* KH2I2 [#115]: r2SCAN unit cell volume 288.7 Å³, number of atoms in the cell 10, volume per atom 28.87 Å³
* LiTlBaBr4 [P21/m]: r2SCAN+rVV10 unit cell volume 447.2 Å³, number of formula units Z 2, volume per atom 31.94 Å³
* RbBr2Cl [#26]: r2SCAN+rVV10 unit cell volume (8 atoms) 272.0 Å³, volume per atom 34.00 Å³
* Nb3Ag [#10]: PET-OMAD-S (machine-learned potential) unit cell volume 69.19 Å³, number of atoms in the cell 4